Calculated properties

compound & symmetry & theory & elastic constant (C44) [GPa] & elastic constant (C55) [GPa] & elastic constant (C66) [GPa] & elastic constant (C14) [GPa] & elastic constant (C15) [GPa] & elastic constant (C16) [GPa] \\
\hline
triclinic C6H8BaO10S2 & P-1 & r²SCAN+rVV10 & 18.5 & 9.9 & 11.5 & 0.3 & 0.0 & 1.0 \\